Calculated properties

With MACE-MPA-0 (machine-learned potential), we obtain for zinc-blende BP (space group F-43m) a unit cell volume of 92.87 Å³, a number of formula units Z of 4 and a volume per atom of 11.61 Å³. With DFT-r2SCAN, we obtain for V2ZnS4 (space group Ima2) a volume of the unit cell (Z = 4) of 502.0 Å³.